Formula & System & Theory & Calculated Eg (direct) [eV] \\
\hline
alpha-Na2O4U & (100) surface, 5.7 Å film & HISS+SOC & 4.741 \\